Simulation summary

With r2SCAN+rVV10, we obtain for chalcopyrite AgAlTe₂(101) covered by rhombohedral CuRhO₂(10-14) a shortest interatomic distance across the interface of 1.77 Å. Calculations on a N substitutional on Te in Bi₂TeS₂ (R3m) (in the growth that favours it most) with r2SCAN+rVV10 with HSE06 band edges (remark: further charges may be stable) yield a formation energy at the VBM for charge state +2 of 3.46 eV, a formation energy at the VBM for charge state +1 of 3.39 eV and a formation energy at the VBM for charge state -1 of 3.50 eV. Calculations on NiAs-type NiPo with r²SCAN yield a shear elastic modulus of 33.1 GPa, a Young's modulus of elasticity of 89.0 GPa, a Poisson's ratio (μ) of 0.35, a calculated density of 11 g/cm3, a K of 95.4 GPa and a universal anisotropic index of 0.03. With r2SCAN+rVV10, we obtain for BiHgO₂Cl (P2₁/m) an E_above_hull of 34 meV/atom, a cohesive energy of 3.11 eV atom⁻¹, a calculated density of 8.25 g/cm3 and a DFT+SOC formation energy of -0.960 eV atom⁻¹.